First-principles data

[r2SCAN] Al₂Os₃Si₃ in P1̄, #2: cohesive energy with spin-orbit coupling = 6.08 eV/atom